Task: estimate the GGA-PBEsol result for V_Sb (q = 0) in LaIrSb [P31m] (27 atoms per supercell, pure elements as reference).
Answer: E_f 1.6 eV